Crystal, Symmetry, Method, Result
As1 Ba1 Ir1, "P2₁3, No. 198", r²SCAN+rVV10, E_hull 0.0 meV atom⁻¹; cohesive energy per atom 5.21 eV per atom; N(E_F) 0.26 per eV per atom; band value of the electronic specific heat coefficient 1.83 mJ/(mol K²); crystal density 9.07 g/cm^3; heat of formation with spin-orbit effects included -0.895 eV per atom
SrCo3P2, C2/m, r2SCAN, E_hull 127 meV atom⁻¹; cohesive energy per atom 4.37 eV per atom; N(E_F) 0.37 per eV per atom; band value of the electronic specific heat coefficient 5.22 mJ/(mol K²); crystal density 6.16 g/cm^3